Computed values

| Compound | Space group | Theory | Result |
|---|---|---|---|
| Co1 Fe2 Ga2 Rh1 Ti2 | P-4m2, no. 115 | DFT (r2SCAN) | V_zz(Ti) 0.64 ×10²¹ V/m²; EFG asymmetry (Ti) 0.85; magnitude of C_Q(Ti) 3.84 MHz; highest Ti NQR frequency 0.759 MHz; V_zz(Co) -0.57 ×10²¹ V/m²; EFG asymmetry (Co) 0.12 |
| monoclinic zinc metasilicate (100)/rhombohedral bismuth selenide (0001) heterostructure | - | r²SCAN+rVV10 with HSE06 band edges | valence band offset ΔE_v (positive if lower in Bi2Se3) -0.99 eV |
| In2 Mg1 O6 Ti1 | R3, no. 146 | hybrid DFT (HSE06) | computed energy gap 4.34 eV |
| Ba2 Mn1 Np1 S6 | C2/m, no. 12 | DFT (r2SCAN) | electron occupation of the 5p subshell per barium atom 6.0; barycentre of the filled part of the Ba 5p band referenced to the valence band edge E_v -12.53 eV; electron occupation of the 3d subshell per manganese atom 5.3; barycentre of the filled part of the Mn 3d band referenced to the valence band edge E_v -3.04 eV; electron occupation of the 6d subshell per neptunium atom 2.8; electron occupation of the 5f subshell per neptunium atom 4.0 |